At the r2SCAN+rVV10 level, P4mm BaTiO3 (100) on a Fm-3m BaS (100) substrate shows a work of separation of 0.764 J/m², a shortest distance across of 2.36 Å and an interface dipole of 1.09 eV.
At the r²SCAN level, Pd5Sr4P5 (Cmcm) shows an elastic constant (C44) of 40.2 GPa, an elastic constant (C55) of 39.7 GPa and an elastic constant (C66) of 49.9 GPa.
According to r2SCAN with HSE06 band edges, the point defect As(S) in AlAgP2S6 (Fdd2) (16b site (0.01, 0.28, 0.84), under growth conditions most favorable to the defect) has a formation energy with Fermi level at valence band top (charge +1) of 0.73 eV, a formation energy with Fermi level at valence band top (charge 0) of 1.39 eV and a formation energy with Fermi level at valence band top (charge -1) of 2.95 eV.
According to r2SCAN+U, SmCrO3 (Pnma) (at 300 K) has a lattice thermal conductivity (a) of 8.7 W/(m K), a lattice thermal conductivity (b) of 9.9 W/(m K) and a lattice thermal conductivity (c) of 9.8 W/(m K).
According to r²SCAN, Cu2SrSi (P6_3/mmc) has a shear modulus of 36.3 GPa, a Young's modulus of 92.9 GPa, a Poisson ratio of 0.28, a density of 5.16 g/cm³, a hydrostatic bulk modulus of 67.4 GPa and a universal anisotropy index of 2.8.
According to r²SCAN, NaBa3NpO6 (R-3c) has a net moment of 0.18 μB/atom.
At the HISS+SOC level, AuAg3CsRbP2 (Cm) (remark: doubtful: it includes the strain energy of another functional's geometry) shows an energy of mixing from RbCsAu4P2 and RbCsAg4P2 in the I-4m2 structure of -2.296 meV/atom.
At the r2SCAN+rVV10 level, IrK2Br6 (C2/m) shows a volume of 29.1 Å³/atom.
At the r²SCAN level, CuAc2SbS5 (Cmc2_1) shows a mean Bader basin volume (Cu) of 13.6 Å³, a mean Bader basin volume (Ac) of 23.7 Å³, a mean Bader basin volume (Sb) of 20.7 Å³ and a mean Bader basin volume (S) of 26.4 Å³.
At the r²SCAN level, TaZr3Sc3N8 (R-3m) shows a shear modulus of 159 GPa, a Young's modulus of 382 GPa, a Poisson ratio of 0.20, a density of 6.35 g/cm³, a hydrostatic bulk modulus of 215 GPa and a universal anisotropy index of 0.02.
According to r²SCAN, Pt2PdIrBa8 (Cmmm) has a unscreened plasma energy of free electrons of 1.89 eV, a least unscreened plasma energy over polarisations of 1.83 eV, a lowest plasmon of 6.95 eV, a plasmonic quality −ε1/ε2 at 633 nm of 0.31, a sunlight absorbed by an opaque piece of 56 % and a daylight through a 10 nm film of 51 %.
At the r²SCAN level, ThCr2Si2-type Co2SrSi2 shows a lowest optical phonon at the zone centre (negative if imaginary) of 153.9 cm⁻¹.